Computed values

We ran DFT (r2SCAN) on cubic AgPt₂Se₄ (space group Fd3̄m) and found that its plasma energy is 2.83 eV, its root-mean-square Fermi velocity is 3.17 ×10⁵ m/s and its bulk resistivity × electron mean free path is 21.7 ×10⁻¹⁶ Ω m².
We ran AM05 on monoclinic Fe₃Pt (space group P2/m) and found that its density of states within about 0.2 eV of the Fermi energy is 0.774 states/eV per atom, its Fermi-surface average of vF is 3.445 10⁵ m/s, its degree of spin polarisation around EF is -48.37 % and its highest spin magnetic moment among all atomic sites is 2.685 μB. Experiment gives Fe3Pt (Cu3Au type, Pm-3m) an ordered moment of 2.7 μB (for Fe, 4.2 K, atomically ordered).